Calculated properties

Ni₂Mg₃Y₃ (C2/m)
functional: r2SCAN
first-neighbor distance r(Ni–Ni): 2.55 Å
minimum Mg–Ni interatomic distance: 2.59 Å
minimum Y–Ni interatomic distance: 2.74 Å
minimum Y–Mg interatomic distance: 3.20 Å

NpCs₃Se₄ (Cmmm)
functional: r²SCAN+rVV10
minimum Np–Se interatomic distance: 2.63 Å
minimum Cs–Se interatomic distance: 3.44 Å

MgRhAl5 (P4/mmm)
functional: r2SCAN
minimum Rh–Al interatomic distance: 2.51 Å
first-neighbor distance r(Al–Al): 2.71 Å
minimum Mg–Al interatomic distance: 2.86 Å

BiLa₇Br₁₂ (R3̄m)
functional: r²SCAN+rVV10
minimum La–Br interatomic distance: 3.05 Å
minimum La–Bi interatomic distance: 3.50 Å

Fe₁₀YLa (Pmmm)
functional: r2SCAN
first-neighbor distance r(Fe–Fe): 2.45 Å
minimum Y–Fe interatomic distance: 2.98 Å
minimum La–Fe interatomic distance: 3.03 Å

Y₂CaSrS₄ (P2/m)
functional: r2SCAN
minimum Y–S interatomic distance: 2.76 Å
minimum Ca–S interatomic distance: 2.86 Å
minimum Sr–S interatomic distance: 2.91 Å

Pd₄Ce₃Si₄ (Immm)
functional: r2SCAN
first-neighbor distance r(Si–Si): 2.39 Å
minimum Pd–Si interatomic distance: 2.43 Å
minimum Ce–Pd interatomic distance: 3.18 Å
minimum Ce–Si interatomic distance: 3.18 Å

CrTl₂NaBr₆ (P2₁/c)
functional: r²SCAN+U+rVV10
minimum Cr–Br interatomic distance: 2.52 Å
minimum Na–Br interatomic distance: 2.87 Å
minimum Tl–Br interatomic distance: 3.29 Å

InFe₄Sc (F4̄3m)
functional: r2SCAN
first-neighbor distance r(Fe–Fe): 2.49 Å
minimum Fe–In interatomic distance: 2.94 Å
minimum Sc–Fe interatomic distance: 2.94 Å

RhNiMgO₄ (Imma)
functional: r²SCAN+U
minimum Mg–O interatomic distance: 1.98 Å
minimum Rh–O interatomic distance: 1.98 Å
minimum Ni–O interatomic distance: 2.02 Å

AgK₅O₂Cl₂ (Cmmm)
functional: r²SCAN+rVV10
minimum Ag–O interatomic distance: 2.01 Å
minimum K–O interatomic distance: 2.49 Å
minimum K–Cl interatomic distance: 3.29 Å

AmAl₂EuO₆ (Imm2)
functional: r2SCAN
minimum Al–O interatomic distance: 1.88 Å
minimum Am–O interatomic distance: 2.35 Å
minimum Eu–O interatomic distance: 2.36 Å

NiTaGe (P4/nmm)
functional: r2SCAN
minimum Ni–Ge interatomic distance: 2.36 Å
minimum Ta–Ge interatomic distance: 2.65 Å

Ac₃NdCs₄S₈ (R3̄m)
functional: r²SCAN+rVV10
minimum Nd–S interatomic distance: 2.90 Å
minimum Ac–S interatomic distance: 2.99 Å
minimum Cs–S interatomic distance: 3.52 Å

CaSb2P (P4mm)
functional: r²SCAN+rVV10
minimum Sb–P interatomic distance: 2.45 Å
minimum Ca–P interatomic distance: 2.90 Å
first-neighbor distance r(Sb–Sb): 3.05 Å

Al₆CuPd₅ (Cmmm)
functional: r2SCAN
minimum Cu–Al interatomic distance: 2.61 Å
minimum Pd–Al interatomic distance: 2.62 Å

Pd5Te2 (C2/c)
functional: r2SCAN
minimum Pd–Te interatomic distance: 2.65 Å

ReWV₆ (P4/mmm)
functional: r2SCAN
minimum V–Re interatomic distance: 2.60 Å
first-neighbor distance r(V–V): 2.60 Å
minimum V–W interatomic distance: 2.62 Å

NpTlRb₂F₈ (I4̄m2)
functional: r²SCAN+U
minimum Np–F interatomic distance: 2.19 Å
minimum Rb–F interatomic distance: 2.82 Å
minimum Tl–F interatomic distance: 2.82 Å

KCo5Se8 (C2/m)
functional: r2SCAN
minimum Co–Se interatomic distance: 2.33 Å
minimum K–Se interatomic distance: 3.34 Å

Ru₃NiTi₄ (Pmmm)
functional: r2SCAN
minimum Ti–Ru interatomic distance: 2.62 Å
minimum Ti–Ni interatomic distance: 2.63 Å

PtPd₂MgB (P4/mmm)
functional: r2SCAN
minimum Pt–B interatomic distance: 2.06 Å
minimum Pd–B interatomic distance: 2.09 Å
minimum Mg–Pd interatomic distance: 2.94 Å

AsP (P3̄m1)
functional: r²SCAN+rVV10
minimum As–P interatomic distance: 2.37 Å

GaZn (C2/m)
functional: r2SCAN
first-neighbor distance r(Ga–Ga): 2.60 Å
minimum Zn–Ga interatomic distance: 2.61 Å